Simulation summary

formula & space group & method & remark & net magnetic moment [μB per formula unit] \\
\hline
Hg2Cs & Imma & r²SCAN+rVV10 & - & 0.00 \\
SnInKTe4 & Immm & r²SCAN+rVV10 & - & 0.00 \\
SnVSe4 & P-3m1 & PBE+D3(BJ) & another spin order may be lower & 1.10 \\
Al3Ac & P63/mmc & DFT-r2SCAN & - & 0.00 \\
C12H24MnN6O2S4 & P21/c & LDA+U & another spin order may be lower & 5.00 \\
NbDyO4 & P2/c & HSE03 & another spin order may be lower & 5.00 \\
NbVTe5 & Amm2 & DFT-PBEsol & another spin order may be lower & 2.02 \\
ZrSe & P63/mmc & DFT-r2SCAN & - & 0.00 \\